Calculated properties

Be [P63/mmc, No. 194] by DFT (PBEsol) => conventional cell volume 15.67 Å³, number of atoms in the cell 2, volume per atom 7.836 Å³
corundum-type V2O3 [R-3c] by r2SCAN meta-GGA => conventional cell volume (hexagonal axes) 297.3 Å³, number of atoms in the cell 30
LaVO3 [R-3c] by r2SCAN meta-GGA => conventional cell volume (hexagonal axes) 360.1 Å³, number of atoms in the cell 30
RbScH2O [P4/mmm, No. 123] by r2SCAN meta-GGA => conventional cell volume (5 atoms) 72.70 Å³, volume per atom 14.54 Å³
Ag2Cl3 [R-3c] by GFN1-xTB (tight binding) => conventional cell volume (hexagonal axes, 30 atoms) 702.8 Å³
C4Br4S3 [P-1, No. 2] by HSE06+D3 => conventional cell volume 551.5 Å³, number of formula units Z 2, volume per atom 25.07 Å³
hcp Zn by WC => conventional cell volume 28.92 Å³, number of atoms in the cell 2
Lu2Pd2Tl [P4/mbm, No. 127] by r2SCAN meta-GGA => conventional cell volume (Z = 2) 209.7 Å³
NiRhF6 [R-3] by r2SCAN meta-GGA => conventional cell volume (hexagonal axes, 24 atoms) 282.0 Å³, volume per atom 11.75 Å³
Cd2HgSe3 [Imm2, No. 44] by DFT (PBE) => conventional cell volume (Z = 2) 362.0 Å³
Rb2PdSb2 [Cmcm, No. 63] by r2SCAN meta-GGA => conventional cell volume (Z = 4) 723.8 Å³
SiO2 [P1, No. 1] by r2SCAN meta-GGA => conventional cell volume 1066 Å³, number of formula units Z 24
KLiMoO4 [P63, No. 173] by r2SCAN meta-GGA => conventional cell volume (Z = 6) 694.7 Å³, volume per atom 16.54 Å³
Ti2PtCuAl2 [P-6m2, No. 187] by DFT (PBEsol) => conventional cell volume 88.25 Å³, number of formula units Z 1
cubic perovskite SrNbO3 [Pm-3m] by DFT (PBE) => conventional cell volume 66.99 Å³, number of atoms in the cell 5
K7LiSi8 [Pa-3, No. 205] by r2SCAN+rVV10 => conventional cell volume 1907 Å³, number of formula units Z 4, volume per atom 29.80 Å³
LaAgOS [P3m1, No. 156] by PET-OMAD-S (machine-learned potential) => conventional cell volume (Z = 1) 85.58 Å³, volume per atom 21.39 Å³
4H-SiC by non-SCC DFTB (tight binding) => conventional cell volume (8 atoms) 84.37 Å³
ScRhSe [F-43m, No. 216] by SCAN+rVV10 => conventional cell volume (12 atoms) 219.2 Å³
PdPtAgZn [I4/mmm, No. 139] by r2SCAN+SOC => conventional cell volume (Z = 4) 240.8 Å³
ZrTiTa2Si2 [P4mm, No. 99] by PET-OMat-S (machine-learned potential) => conventional cell volume 105.3 Å³, number of formula units Z 1
Sr2Co3Sb4 [P-4m2, No. 115] by r2SCAN meta-GGA => conventional cell volume 208.2 Å³, number of atoms in the cell 9
Cu12Sn2SiGe [Fmm2, No. 42] by DFT (PBE) => conventional cell volume 873.9 Å³, number of formula units Z 4, volume per atom 13.65 Å³
Mn4Ni5 [I4/mmm, No. 139] by r2SCAN meta-GGA (remark: not the ground state) => conventional cell volume 219.9 Å³, number of atoms in the cell 18, volume per atom 12.21 Å³